DFT results

* NiNbP2 in P63/mmc: SevenNet-l3i5 (machine-learned potential) bulk elastic modulus 214 GPa
* Al3B3Sb4As2 in P3m1: r²SCAN bulk elastic modulus 75 GPa
* Nb<sub>3</sub>Zn<sub>2</sub>In in P4/mmm: PBEsol bulk elastic modulus 155 GPa
* Cr3GaN in Cmcm, on the lattice of Ti3GaN: r²SCAN (remark: doubtful) bulk elastic modulus 81 GPa